Compound & Symmetry & Functional & Result \\
\hline
PtZnGa & P4/nmm & r²SCAN & Fermi-level DOS projected onto Pt 5d orbitals (per eV per Pt atom) 0.24; Fermi-level DOS projected onto Zn 3d orbitals (per eV per Zn atom) 0.012; Fermi-level DOS projected onto Ga 4s orbitals (per eV per Ga atom) 0.080; Fermi-level DOS projected onto Ga 4p orbitals (per eV per Ga atom) 0.41 \\
Sc8P3Te4Se & R-3m & r²SCAN & Fermi-level DOS projected onto Sc 3d orbitals (per eV per Sc atom) 0.72; Fermi-level DOS projected onto P 3p orbitals (per eV per P atom) 0.039; Fermi-level DOS projected onto Te 5s orbitals (per eV per Te atom) 0.004; Fermi-level DOS projected onto Te 5p orbitals (per eV per Te atom) 0.075; Fermi-level DOS projected onto Se 4p orbitals (per eV per Se atom) 0.042 \\